orthorhombic O4SnV (Cmmm) by r2SCAN+U → energy of a vacancy of O in a face 2.59 eV